First-principles data

crystal; space group; case; method; remark; result
Tb2CuS2O14Te2; P-1; -; r²SCAN; -; "maximum phonon frequency 1247 cm^-1; highest Γ-point LO phonon wavenumber 1247 cm^-1; first moment of the normalized phonon density of states 424 cm^-1; TD derived from the average phonon frequency 813 K; maximum phonon gap width Δω_max 215 cm^-1; ZPVE 78.8 meV atom⁻¹"
Mg2AsN3; Cmc21; -; r²SCAN; -; "centre wavenumber of the strongest Raman band 838 cm^-1; percentage share of the strongest Raman line in the spectrum's area 33; Raman efficiency dS/dΩ of the most intense line 140 ×10⁻⁹ per cm per sr; total Raman scattering efficiency 430 ×10⁻⁹ per cm per sr; isotropic average of the electronic dielectric tensor 4.40"
BiLa3O7; Cmcm; -; r²SCAN; -; "percentage lattice strain Δa/a at 1% volume dilatation 0.42; percent change in lattice parameter b per 1% change in volume 0.30; Δc/c0 in percent at a ΔV/V0 of 1% 0.27"
Ia-3 Y2O3(110) on F-43m BN(110); -; -; r2SCAN+rVV10; -; "work of separation W_sep 1.79 J/m^2; shortest interatomic distance across the interface 1.48 angstrom; interface dipole Δ -3.15 eV"
Ga4Cu5Sr2; Fmmm; -; r²SCAN; -; "intraband plasma frequency 4.12 eV; root-mean-square Fermi velocity 5.68 ×10⁵ m/s; ρ0λ product 17.5 ×10⁻¹⁶ Ω m²; lowest plasma frequency ωp 3.39 eV; ωp,max 4.69 eV; resistivity × MFP along the best axis 13.8 ×10⁻¹⁶ Ω m²"
θ-aluminum(III) oxide; -; nitrogen-vacancy pair (N_{O}–Va_{Al}); HSE06; N_O–v_Al can rearrange into a lower defect; "E(0/+) - E_VBM 2.45 eV; E_CBM - E(0/+) 4.12 eV; E(2-/0) - E_VBM 2.66 eV; E_CBM - E(2-/0) 3.91 eV"
Ga5Cu2Ti; I4/mmm; biaxial ε∥ = +0.5%, (001) plane; PET-OMAD-S (machine-learned potential); -; mean atomic volume 14 Å³ per atom
LuThPt2; Amm2; -; r²SCAN; -; "lightness in the CIE L*a*b* color space 70; a* value 5; CIELAB b* -3; chroma (C*ab) 6"